Computed values

Cu₂GaAlSe₄ [I4̄], carriers: electrons | PBEsol, with HSE06's band energies | electron mobility from full matrix elements, along the best axis 1600 cm²/(V s) | electron mobility in the basal plane, where the crystal is tetragonal, trigonal or hexagonal 1600 cm²/(V s) | electron mobility along c 1500 cm²/(V s) | weighted electron mobility, the mobility times the density-of-states mass to the power 3/2 84 cm²/(V s) | momentum relaxation time of electrons 130 fs | size of the Seebeck coefficient with 10¹⁸ electrons per cm³, by that model 220 μV/K